* HgF2 (mercuric fluoride) (Pnma): PBEsol cell volume (Z = 4) 156.4 Å³, volume per atom 13.03 Å³
* Si3GeC6 (Cm): PBEsol volume of the conventional unit cell 200.4 Å³, number of formula units Z 2, volume per atom 10.02 Å³
* Al3V3N8 (aluminum vanadium nitride) (P-6): PBE volume of the unit cell (Z = 1) 178.5 Å³, volume per atom 12.75 Å³
* K2MoF5 (potassium molybdenum fluoride) (P4/mmm): r2SCAN (remark: not the ground state; doubtful: two programs disagree under PBEsol) cell volume V 150.3 Å³, number of formula units Z 1
* UTa4Si3 (uranium tantalum silicide) (I4/mcm): PBE unit cell volume (32 atoms) 558.1 Å³, volume per atom 17.44 Å³
* La2Co2PbGe3Si2 (C2): r2SCAN cell volume V 384.6 Å³, number of atoms in the cell 20, volume per atom 19.23 Å³
* Cs2AuPO4 (C2/m): r2SCAN conventional cell volume 805.8 Å³, number of atoms in the cell 32, volume per atom 25.18 Å³
* CaGeO3 (calcium metagermanate) (R-3): r2SCAN conventional cell volume (hexagonal axes) 347.4 Å³, number of formula units Z 6